| crystal | symmetry | theory | result |
|---|---|---|---|
| Cd2PaNpO8 | Cmmm | DFT (r2SCAN) | electron effective mass along the b axis 35 m0 |
| triclinic CrCsS4U | #2 | r2SCAN+rVV10 | effective mass of electrons at an angle of 9° to [1−10] 2.3 m0; effective mass of electrons at an angle of 10° to [110] 5.0 m0; me* at 3° from the ab-plane normal 15 m0 |
| triclinic C8H5N4NaO4 | #2 | r2SCAN+rVV10 | conduction-band effective mass at 12° from the a axis 3.0 m0; electron effective mass me* at 18° from c 8.5 m0 |
| orthorhombic K2S4Zn3 | #72 | DFT (r2SCAN) | electron effective mass along the a axis 0.28 m0; electron effective mass along the b axis 0.29 m0; electron effective mass along the c axis 0.30 m0 |
| trigonal Cl9Cs3Ge2 | #156 | r2SCAN+rVV10 | electron effective mass in the ab plane 2.3 m0; electron effective mass along the c axis 0.84 m0 |
| tetragonal AcNaO4Ti | #129 | DFT (r2SCAN) | electron effective mass in the ab plane 0.62 m0 |
| monoclinic LiP2Se6V | #5 | r2SCAN+rVV10 | electron effective mass me* at 11° from c 1.4 m0; electron effective mass along the b axis 3.9 m0; electron eff. mass (11° off the (100) normal) 11 m0 |
| tetragonal BiKMn | #129 | r2SCAN+rVV10 | electron effective mass in the ab plane 0.16 m0; electron effective mass along the c axis 0.21 m0 |
| monoclinic Na2SbScSe4 | #10 | r2SCAN+rVV10 | electron effective mass along the b axis 0.38 m0; effective mass of electrons at an angle of 8° to [101] 1.3 m0; effective mass of electrons at an angle of 6° to [10−1] 4.6 m0 |
| orthorhombic CoCs2Pt2Se4 | #69 | r2SCAN+rVV10 | electron effective mass along the c axis 1.8 m0; electron effective mass along the b axis 2.8 m0; electron effective mass along the a axis 4.2 m0 |
| C22H32N2O5 | P1 | r2SCAN+rVV10 | electron effective mass along the a axis 1.2 m0; effective electron mass at 3° to the b* axis 14 m0 |
| Li2PdH4 | I4/mmm | DFT (r2SCAN) | electron effective mass in the ab plane 0.31 m0; electron effective mass along the c axis 0.52 m0 |